Computed values

We ran r2SCAN on rhombohedral Rb$_{5}$CuSb$_{2}$ (rubidium copper antimonide) (space group R$\bar{3}$m) and found that its unit cell volume (hexagonal axes) is 960.3 Å³, its number of atoms in the cell is 24 and its volume per atom is 40.01 Å³.
We ran r2SCAN+rVV10 on monoclinic AuS (gold monosulfide) (space group P2$_{1}$/c) and found that its volume of the unit cell is 162.2 Å³ and its number of atoms in the cell is 8.
We ran PET-OMat-S (machine-learned potential) on cubic boron phosphide and found that its volume of the conventional unit cell is 93.94 Å³ and its number of atoms in the cell is 8.
When K2Zn3Te4 (space group Ibam) is calculated with r2SCAN+rVV10, the cell volume (36 atoms) is 1111 Å³.
When tetragonal intermetallic Pd$_{6}$PtZn (space group P4/mmm) is calculated with r2SCAN, the unit cell volume (Z = 1) is 118.2 Å³.
We ran PBEsol on CoAuSi2As2 (space group R3m) and found that its unit-cell volume (hexagonal axes) is 297.6 Å³, its number of formula units Z is 3 and its volume per atom is 16.53 Å³.
We ran r2SCAN on tetragonal Mn$_{2}$Co$_{3}$NiSi$_{2}$ (manganese cobalt nickel silicide) (space group P4/nmm) and found that its cell volume V is 176.8 Å³, its number of formula units Z is 2 and its volume per atom is 11.05 Å³.
We ran PBE on trigonal Sn$_{2}$CGe (space group P3m1) and found that its unit cell volume (4 atoms) is 90.40 Å³ and its volume per atom is 22.60 Å³.
We ran r2SCAN+rVV10 on orthorhombic Cu$_{2}$MnHfS$_{4}$ (copper manganese hafnium sulfide) (space group Pna2$_{1}$) and found that its unit cell volume is 569.0 Å³ and its number of formula units Z is 4.
We ran PBEsol on orthorhombic Co$_{3}$NiAu$_{2}$Cu$_{2}$N$_{2}$ (space group Fmmm) and found that its unit cell volume is 441.3 Å³, its number of formula units Z is 4 and its volume per atom is 11.03 Å³.
We ran r2SCAN+rVV10 on triclinic Zn$_{3}$Sb$_{2}$P$_{4}$ (space group P$\bar{1}$) and found that its cell volume V (Z = 8) is 1651 Å³.
When Cd6SeTe5 (space group Cmmm) is calculated with PET-MAD-S 1.6 (machine-learned potential), the conventional cell volume is 657.8 Å³ and the number of formula units Z is 2.